First-principles data

amorphous ZrO$_2$ with a crystalline WAlC$_2$ metal gate / DFT (r2SCAN) (remark: a learned potential made the glass; this method failed its lab check) / EWF 4.304 eV
crystalline V3MoC4 on amorphous HfO2 with 2 O/nm² between them / DFT (r2SCAN) (remark: a learned potential made the glass; this method failed its lab check) / EWF 5.306 eV